DFT results

BaLaAuS3 in Cmcm | r2SCAN+rVV10 | electrons' least distance to the next band, among the states near their edge: 0.12 eV | electron mass in the lightest direction: 0.68 mₑ | electron mass in the heaviest direction: 1.63 mₑ | distance from the electrons' edge to the other spin's: 0.00 eV | electrons' distance to the next band at their edge: 0.19 eV | holes' least distance to the next band, among the states near their edge: 0.07 eV